Simulation summary

crystal  symmetry  system  method  remark  result
SnPdMg  P4/nmm  -  r2SCAN meta-GGA  -  share of sunlight that a flat surface absorbs 33 %; plasmonic quality −ε1/ε2 at 633 nm 1.22; reflectance at 633 nm 68 %; transmittance of daylight through a film 10 nm thick 53 %; contrast of the reflectance between polarisations at 633 nm 11 points; ratio of the second-greatest to the greatest of the three principal plasma energies 1
Bi2Ge3O9  P63/m  -  r2SCAN meta-GGA  -  net magnetic moment 0.00 μB per atom
PbIBr (lead bromoiodide)  Pmn21  -  rev-vdW-DF2  -  theoretical band gap 2.09 eV
Si5C3Ge2  C2  (100) surface, 7.6 Å film  GGA-PBEsol  doubtful: the cells may differ in a second way, such as a distortion that only some of them made, so their differences needn't come from the stated change  surface energy 1.66 J/m²